Simulation summary

Q: What does DFT (r2SCAN) give for HfZr5Rh6 [#12]?
A: The average QTAIM charge of Hf is 1.64 e, the average QTAIM charge of Zr is 1.61 e and the average QTAIM charge of Rh is -1.62 e.

Q: What does DFT (LDA) give for Li2BaSiSTeSe2 [#8]?
A: The electron effective mass is 0.38 m0.

Task: estimate the DFT (r2SCAN) result for CuGeF5 [#71].
Answer: mean Cu Bader volume 12.9 Å³, mean Ge Bader volume 5.7 Å³ and mean F Bader volume 14.6 Å³

Task: estimate the DFT (r2SCAN) result for Ca3Ni2Cu2P4 [#164].
Answer: imaginary part of the interband dielectric function at 3 eV 7.0 and imaginary part of the interband dielectric function at 5 eV 7.4

Q: What does DFT (r2SCAN) give for Ir4CuGa3 [#139]?
A: The volume per atom is 13.5 A^3/atom.

Q: What does DFT (r2SCAN) give for YSc2Mg [#99]?
A: The resistivity × MFP, worst axis is 39.4 ×10⁻¹⁶ Ω m² and the current spin polarisation P is 25 %.

Q: What does r2SCANh give for TiPoO4 [#52]?
A: The static dielectric constant ε0 is 51.7.

Task: estimate the DFT (r2SCAN) result for Pb3TiO5 [#26].
Answer: formation energy from the elements -1.95 eV/atom

Task: estimate the DFT-PBEsol result for Sc2CS [#160] (+1% (0001) biaxial strain).
Answer: volume per atom 15.1 A^3/atom

Q: What does MACE-MPA-0+D3(BJ) (machine-learned potential) give for SnPtSSe3 [#8]?
A: The volume per atom is 22.9 A^3/atom.

Task: estimate the DFT (r2SCAN) result for Eu(HF2)2 [#70].
Answer: mean Eu Bader volume 18.2 Å³, mean H Bader volume 0.9 Å³ and mean F Bader volume 16.7 Å³

Task: estimate the DFT (r2SCAN) result for Sr2YAlS5 [Cmc21].
Answer: isochoric specific heat capacity (298 K) 0.452 kJ/(kg K)

Task: estimate the DFT (r2SCAN) result for the neutral O vacancy in X1-La2SiO5 (μ_O at the O-rich limit).
Answer: formation energy E_f 5.80 eV

Q: What does r2SCAN+rVV10 give for K2Sb4S7 [#15]?
A: The rate of change of the band gap with pressure is -164 meV/GPa, the calculated V(dE_g/dV) is 3.64 eV, the calculated change in the smallest direct energy gap per unit volumetric strain is 3.06 eV and the bulk modulus is 22.1 GPa.

Q: What does r2SCAN+D3(BJ) give for AlSiTe3 [#12]?
A: The electron effective mass is 0.45 m0.

Q: What does hybrid DFT (HSE06) give for the (20-1) surface of Sr2Ca(BO3)2 [C2/m] (ending in O over B, from the bulk band edges)?
A: The E_vac − E_CBM is 0.93 eV.

Q: What does DFT (r2SCAN) give for Ca2Pt4Ga3Sb [#115] (remark: elastically unstable)?
A: The C11 is 122 GPa, the C12 is 73.9 GPa, the C13 is 117 GPa, the C33 is 146 GPa, the C44 is 27.0 GPa and the C66 is -15.1 GPa.

Task: estimate the hybrid DFT (HSE06) result for In on Ge's site in amorphous GeO2 (mean over sites) (remark: this method missed its lab check; a learned potential made the glass; only 1 of 6 sites gave a value).
Answer: vertical charge transition level above the VBM, charge -2 to -1 4.22 eV and vertical CTL (-2 → -1) depth from the CBM 1.19 eV

Q: What does DFT-PBEsol give for ScHfN2 [#123]?
A: The volume per atom is 11.2 A^3/atom.

Q: What does hybrid DFT (HSE06) give for InGa2N2As [#156]?
A: The calculated energy gap is 0.00 eV.

Task: estimate the hybrid DFT (HSE06) result for the (001) surface of Bi2In4S9 [#11] (Bi-terminated, with S (out of InS2), S, InS (out of InS2) and In beneath, from the bulk band edges).
Answer: E_vac − E_CBM 2.20 eV

Q: What does SevenNet-l3i5 (machine-learned potential) give for Sr2Ta2O7 [#63]?
A: The formation energy from the elements is -3.06 eV/atom.

Q: What does r2SCAN+rVV10 give for Sn2Te3 [P-1]?
A: The formation energy from the elements is -0.14 eV/atom.

Task: estimate the r2SCAN+U result for V(SO4)2 [#1].
Answer: volume per atom 13.0 A^3/atom

Q: What does r2SCAN+rVV10 give for SrPb2USe6 [#146]?
A: The average QTAIM charge of Sr is 1.52 e, the average QTAIM charge of Pb is 1.00 e, the average QTAIM charge of U is 2.01 e and the average QTAIM charge of Se is -0.92 e.

Q: What does PET-OMat-S (machine-learned potential) give for ordered Ti0.5Zr0.5N [#12]?
A: The volume per atom is 10.9 A^3/atom.

Q: What does DFT (r2SCAN) give for La3IrAg [#62]?
A: The mean La Bader volume is 26.4 Å³, the mean Ir Bader volume is 33.5 Å³ and the mean Ag Bader volume is 36.0 Å³.

Q: What does HSE06 + spin-orbit coupling give for Ge3SeS2 [#11]?
A: The σ/τ in the direction of maximum conductivity at zero doping and T = 600 K is 0.0015 ×10¹⁸ per Ω m s, the σ/τ in the direction of maximum conductivity at zero doping and T = 900 K is 0.046 ×10¹⁸ per Ω m s, the relaxation-time-normalized conductivity at 600 K (undoped, second-highest principal value) is 0.0014 ×10¹⁸ per Ω m s, the relaxation-time-normalized conductivity at 900 K (undoped, second-highest principal value) is 0.045 ×10¹⁸ per Ω m s, the smallest eigenvalue of the σ/τ tensor at zero doping and 600 K is 0.00042 ×10¹⁸ per Ω m s and the smallest eigenvalue of the σ/τ tensor at zero doping and 900 K is 0.014 ×10¹⁸ per Ω m s.

Q: What does r2SCAN + spin-orbit coupling give for p-type carriers in Ba2SiS4 [#11]?
A: The peak thermoelectric power factor per relaxation time at 300 K is 16 ×10¹⁰ W/(m K² s), the peak thermoelectric power factor per relaxation time at 600 K is 29 ×10¹⁰ W/(m K² s) and the peak thermoelectric power factor per relaxation time at 900 K is 38 ×10¹⁰ W/(m K² s).

Q: What does DFT (r2SCAN) give for LaZrN2 [#227]?
A: The K0 is 190 GPa.

Q: What does DFT (r2SCAN) give for Al on Y's site next to Ca on Y's site in cubic Y2O3 [Ia-3]?
A: The lowest energy found at a separation of 5.31 Å relative to the nearest-neighbor pair (charge state -1) is 0.11 eV and the lowest energy found at a separation of 5.35 Å relative to the nearest-neighbor pair (charge state -1) is 0.13 eV.

Q: What does r2SCAN+rVV10 give for Ga2TeSe4 [#87] (at T = 600 K)?
A: The κL along a in a single 100 nm grain is 1.4 W/mK, the κL along b in a single 100 nm grain is 1.4 W/mK and the lattice thermal conductivity κL of an individual 100 nm crystallite along the c axis is 2.1 W/mK.